At the PBEsol+D3(BJ) level, Be2Si2Bi3Sb in C2, No. 5 shows a cell volume of 402.0 Å³, a number of atoms in the cell of 16 and a volume per atom of 25.12 Å³.
According to r2SCAN+rVV10, La2Co2Pb in R-3m, No. 166 has a cell volume (hexagonal axes) of 434.6 Å³ and a number of atoms in the cell of 15.
According to PBE, LiBa2LaPb2 in P-4m2, No. 115 has a cell volume of 228.6 Å³ and a number of atoms in the cell of 6.
According to LDA, cubic titanium trialuminide has a cell volume (4 atoms) of 59.23 Å³ and a volume per atom of 14.81 Å³.